At the r²SCAN level, NbPd9Y2 in P4/mmm, no. 123 shows a real relative permittivity (n² − k²) at 633 nm of 4.1 and a dielectric loss factor ε″ at 633 nm wavelength of 34.
At the r²SCAN level, MgSr3Zn8 in R3m, no. 160 shows a real relative permittivity (n² − k²) at 633 nm of -18 and a dielectric loss factor ε″ at 633 nm wavelength of 19.
At the r²SCAN level, Be3Ga2Nb3 in Cmcm, no. 63 shows a real relative permittivity (n² − k²) at 633 nm of 4.0 and a dielectric loss factor ε″ at 633 nm wavelength of 20.
According to r²SCAN, Cd2CsF6 in P-31m, no. 162 has a real relative permittivity (n² − k²) at 633 nm of -0.25 and a dielectric loss factor ε″ at 633 nm wavelength of 2.2.
At the r²SCAN level, La5ScZn6 in Immm, no. 71 shows a real relative permittivity (n² − k²) at 633 nm of -3.6 and a dielectric loss factor ε″ at 633 nm wavelength of 22.
At the r²SCAN level, Ir3Ti4W in P4/mmm, no. 123 shows a real relative permittivity (n² − k²) at 633 nm of 0.96 and a dielectric loss factor ε″ at 633 nm wavelength of 24.
According to r²SCAN+rVV10, Sb4ScY3 in Cmmm, no. 65 has a real relative permittivity (n² − k²) at 633 nm of 7.9 and a dielectric loss factor ε″ at 633 nm wavelength of 13.
At the r²SCAN level, CaGaRhY in Amm2, no. 38 shows a real relative permittivity (n² − k²) at 633 nm of -6.8 and a dielectric loss factor ε″ at 633 nm wavelength of 17.
At the r²SCAN level, As4SbSn3 in Cmmm, no. 65 shows a real relative permittivity (n² − k²) at 633 nm of -32 and a dielectric loss factor ε″ at 633 nm wavelength of 40.
According to r²SCAN, Ni4SbSc in F-43m, no. 216 has a real relative permittivity (n² − k²) at 633 nm of 7.5 and a dielectric loss factor ε″ at 633 nm wavelength of 35.
According to r²SCAN, S8SnZr4 in R-3m, no. 166 has a real relative permittivity (n² − k²) at 633 nm of 8.5 and a dielectric loss factor ε″ at 633 nm wavelength of 1.7.
According to r²SCAN, Ga2PtZn8 in C2/m, no. 12 has a real relative permittivity (n² − k²) at 633 nm of -19 and a dielectric loss factor ε″ at 633 nm wavelength of 29.
At the r²SCAN level, Pd2RhZn5 in I4/mmm, no. 139 shows a real relative permittivity (n² − k²) at 633 nm of -8.9 and a dielectric loss factor ε″ at 633 nm wavelength of 14.
According to r²SCAN, GeSi2Ta5 in I4/mcm, no. 140 has a real relative permittivity (n² − k²) at 633 nm of 0.91 and a dielectric loss factor ε″ at 633 nm wavelength of 20.
According to r²SCAN, Au2Ca2In3Mg in Cm, no. 8 has a real relative permittivity (n² − k²) at 633 nm of -0.01 and a dielectric loss factor ε″ at 633 nm wavelength of 23.
At the r²SCAN level, Ag6BiZn6 in Immm, no. 71 shows a real relative permittivity (n² − k²) at 633 nm of -19 and a dielectric loss factor ε″ at 633 nm wavelength of 39.